NiPdAu2O4 (space group C2/m, monoclinic) by r2SCAN+U -> energy above hull 0.0 meV/atom, states at Fermi level 0.06 per eV per atom, unenhanced Sommerfeld coefficient 1.20 mJ/(mol K²), density 10.37 g/cm³, formation energy with spin-orbit coupling -0.662 eV/atom
Li4Y3PaTe8 (space group R-3m) by r2SCAN+rVV10 -> energy above hull 22 meV/atom, cohesive energy 4.29 eV/atom, states at Fermi level 0.38 per eV per atom, unenhanced Sommerfeld coefficient 14.6 mJ/(mol K²), density 5.62 g/cm³, formation energy with spin-orbit coupling -1.383 eV/atom